Computed values

monoclinic Rb3YAc2O6 [No. 12] by DFT-r2SCAN => nearest-neighbour Y–O distance 2.34 Å, nearest-neighbour Ac–O distance 2.54 Å, nearest-neighbour Rb–O distance 2.92 Å
CsNb4Br11 [Pmma] by r2SCAN+rVV10 => electron effective mass 2.60 m_0